DFT results

Ca₈N₄Se (space group F4̄3m, cubic) | r²SCAN | volume of the unit cell (52 atoms) 1197 Å³
InHF₂ (space group P4/mmm, tetragonal) | PBE | volume of the unit cell 67.55 Å³ | number of formula units Z 1